Computed values

[PBEsol] monoclinic LiMnO2 (space group #13): unit-cell volume (Z = 2) = 71.75 Å³
[PBEsol] rhombohedral CsSScSe (space group #160): cell volume V (hexagonal axes) = 318.6 Å³, number of atoms in the cell = 12, volume per atom = 26.55 Å³
[r2SCAN] rhombohedral AlMg3Zn8 (space group #160): conventional cell volume (hexagonal axes) = 570.6 Å³, number of formula units Z = 3
[r2SCAN] monoclinic Ba2SnZn (space group #11): conventional cell volume (8 atoms) = 306.2 Å³